Computed values

1. Cu₂GeTe₃ (No. 44), partner: sapphire(0001), face: (1 0 1): r²SCAN+rVV10 work of adhesion to sapphire(0001) (r2SCAN+rVV10) 0.66 J/m^2, r2SCAN+rVV10 adhesion-to-cohesion ratio on (0001) sapphire 0.71